Calculations on a (1 0 0) slab of iron nickel boride (FeNiB2) in Pmn21 (7.7 Å thick film) with RPBE (remark: doubtful) yield a density of states within about 0.2 eV of the Fermi energy of 0.467 states/eV per atom. With DFT-PBEsol, we obtain for AuIn2 in Fm-3m (-2% uniaxial strain along [110]) a density of states within about 0.2 eV of the Fermi energy of 0.348 states/eV per atom, a ⟨vF⟩ of 11.26 10⁵ m/s, a free-carrier plasma energy averaged over all directions of 7.422 eV, a direction-averaged ρλ of 11.03 10⁻¹⁶ Ω m², a strain energy per atom of 1.674 meV/atom and a σ_uniaxial (tensile > 0) of -1.209 GPa.